{"compound": "Ba2CaO2F2", "space_group": "I4/mmm, #139", "method": "r2SCAN", "unit cell volume [Å³]": 266.3, "number of atoms in the cell": 14, "volume per atom [Å³]": 19.02}
{"compound": "La2CuAgGe2", "space_group": "P-6m2, #187", "method": "MACE-MPA-0 (machine-learned potential)", "volume of the conventional unit cell [Å³]": 141.6, "number of formula units Z": 1}
{"compound": "BaGe", "space_group": "Cmcm", "method": "PET-OMAD-S (machine-learned potential)", "unit cell volume [Å³]": 255.1, "number of atoms in the cell": 8}
{"compound": "AgPdNiGa", "space_group": "Pmmm, #47", "method": "PBEsol", "remark": "doubtful: it relaxed to a cell whose proportions differ from the given one's by over 8%", "volume of the conventional unit cell (Z = 1) [Å³]": 55.19}
{"compound": "perovskite sodium trifluoromanganate", "method": "r2SCAN+U+rVV10", "cell volume (20 atoms) [Å³]": 248.6}
{"compound": "LuNiSi3", "space_group": "Cmmm, #65", "method": "HSEsol", "volume of the conventional unit cell (Z = 4) [Å³]": 306.2}
{"compound": "silver gallium ditelluride", "space_group": "I-42d, #122", "method": "r2SCAN+D3", "unit cell volume [Å³]": 482.1, "number of formula units Z": 4, "volume per atom [Å³]": 30.13}
{"compound": "rock-salt ScN", "space_group": "Fm-3m", "method": "MS2", "volume of the unit cell [Å³]": 90.72, "number of formula units Z": 4}
{"compound": "Y4InSe6", "space_group": "Cmcm, #63", "method": "r2SCAN+rVV10", "unit-cell volume (44 atoms) [Å³]": 1181}
{"compound": "Co", "space_group": "Im-3m", "method": "MEAM (force field)", "unit cell volume (2 atoms) [Å³]": 22.14}
{"compound": "ScGaN2", "space_group": "P4/mmm, #123", "method": "optB88-vdW", "volume of the unit cell [Å³]": 42.99, "number of formula units Z": 1, "volume per atom [Å³]": 10.75}
{"compound": "NiSn2O5", "space_group": "Cmcm", "method": "PBE+U", "cell volume (32 atoms) [Å³]": 429.1}
{"compound": "Cr2PtAu", "space_group": "P4/mmm, #123", "method": "PBE", "unit cell volume (4 atoms) [Å³]": 60.48}
{"compound": "CsCuO", "space_group": "I4/mmm, #139", "method": "r2SCAN", "volume of the unit cell (24 atoms) [Å³]": 590.4, "volume per atom [Å³]": 24.60}
{"compound": "Cu6SnSb", "space_group": "P-6m2, #187", "method": "r2SCAN", "unit cell volume [Å³]": 114.2, "number of formula units Z": 1}
{"compound": "Ca3Ni7C2", "space_group": "R-3m, #166", "method": "r2SCAN", "volume of the conventional unit cell (hexagonal axes) [Å³]": 469.1, "number of atoms in the cell": 36}
{"compound": "chalcopyrite CuGaTe2", "space_group": "I-42d", "method": "r2SCAN+D3(BJ)-ATM", "unit cell volume (16 atoms) [Å³]": 431.2, "volume per atom [Å³]": 26.95}
{"compound": "RbNiPO4", "space_group": "Pna21, #33", "method": "r2SCAN+U", "volume of the conventional unit cell (28 atoms) [Å³]": 418.6}
{"compound": "Heusler Co2TiSi", "method": "r2SCAN", "cell volume (Z = 4) [Å³]": 186.2, "volume per atom [Å³]": 11.64}
{"compound": "ZrTaAl", "space_group": "Imma, #74", "method": "r2SCAN+SOC", "cell volume V (12 atoms) [Å³]": 230.1}
{"compound": "LiCu2NiS4", "space_group": "I-42m, #121", "method": "r2SCAN", "cell volume V [Å³]": 284.0, "number of formula units Z": 2}
{"compound": "ZnGa6SnN8", "space_group": "P-42m, #111", "method": "PET-OMat-S (machine-learned potential)", "unit-cell volume (Z = 1) [Å³]": 197.1}
{"compound": "Ba5In4Se3", "space_group": "I4/mmm, #139", "method": "r2SCAN", "cell volume (24 atoms) [Å³]": 859.2}
{"compound": "TaWTe", "space_group": "P4/nmm", "method": "PBE", "unit-cell volume [Å³]": 129.1, "number of atoms in the cell": 6}